DFT results

| Crystal | Symmetry | Functional | Result |
|---|---|---|---|
| TlSc3S5 | No. 62 | r2SCAN+rVV10 | unit cell volume 817.9 Å³; number of formula units Z 4; volume per atom 22.72 Å³ |
| HfZr2VN2 | No. 38 | PBEsol | cell volume (Z = 2) 169.9 Å³ |
| ZnHfO3 | No. 167 | r²SCAN | conventional cell volume (hexagonal axes, Z = 6) 351.2 Å³ |
| Ti6PdZn | No. 210 | r2SCAN+rVV10 | unit cell volume 1018 Å³; number of formula units Z 8; volume per atom 15.90 Å³ |
| CaPaP2 | Fd-3m | r²SCAN | volume of the unit cell (Z = 16) 1514 Å³ |
| Mn16O31 | No. 8 | r2SCAN+U | volume of the unit cell 970.1 Å³; number of atoms in the cell 94 |
| CdAs2O6 | No. 162 | r²SCAN | volume of the unit cell (Z = 1) 100.2 Å³ |
| NbV5Sn2 | No. 115 | PBEsol | unit-cell volume 122.7 Å³; number of atoms in the cell 8 |
| LaIrIn5 | No. 123 | PBE | unit-cell volume (7 atoms) 174.8 Å³; volume per atom 24.98 Å³ |
| Ir9Cu | R-3m | PBE | conventional cell volume (hexagonal axes, 30 atoms) 429.0 Å³ |
| ordered In0.75Ga0.25As0.75P0.25 | No. 25 | r²SCAN | unit cell volume (8 atoms) 209.9 Å³; volume per atom 26.24 Å³ |
| Sr2CoO3Cl | No. 59 | r2SCAN+rVV10 | unit cell volume 214.2 Å³; number of atoms in the cell 14 |
| NbIr2 | Fd-3m | LDA | cell volume 375.7 Å³; number of atoms in the cell 24 |
| α-Na3SbS4 | - | HSE06 | unit cell volume 378.7 Å³; number of atoms in the cell 16 |
| TiZnSi | No. 63 | HSE12 | unit cell volume 179.6 Å³; number of formula units Z 4 |
| C14H10In2Cl4O4 | P-1 | HSE06+D3(BJ) | unit cell volume 441.2 Å³; number of atoms in the cell 34 |